DFT results

| Crystal | Symmetry | Method | Bulk modulus [GPa] | measured |
|---|---|---|---|---|
| cesium hexafluorosilicate (Cs2SiF6) | Fm-3m | r²SCAN | 20 | - |
| MgMnSi | P4/nmm | rVV10 | 95 | - |
| LaMg2Al | Cmcm | r²SCAN | 47 | - |
| Ag2ZnAl | Pmm2 | r²SCAN | 101 | - |
| Ni7GaAs2 | I4/mmm | r²SCAN | 181 | - |
| Sr2Rh2Cu3 | C2/m | r²SCAN | 75 | - |
| sodium sulfide (Na2S) | P63/mmc | r²SCAN | 32 | Na2S (antifluorite, Fm-3m): bulk modulus = 49.4 GPa (isothermal, literature value used as model input) |
| Ba2Pd2Cu | Immm | r²SCAN | 48 | - |
| Hf5Ru4Co | P4/mmm | PBEsol | 206 | - |
| HgZn2Se3 | Cc | PET-OMat-S (machine-learned potential) | 50 | - |
| ferroelectric lithium tantalate | R3c | r²SCAN+rVV10 | 139 | bulk modulus = 126.36 GPa (trigonal, 298 K, adiabatic, Hill average of single-crystal elastic constants) |
| La5Mg | P-62m | r²SCAN | 26 | - |
| LaYCuPO2 | P63mc | r²SCAN | 121 | - |
| TlGa3F12 | R-3m | r²SCAN | 54 | - |
| aluminum niobate (AlNbO4) | Cmmm | MACE-MPA-0+D3(BJ) (machine-learned potential) | 210 | - |
| Ba6Te2Se3S | C2/m | r²SCAN+rVV10 | 38 | - |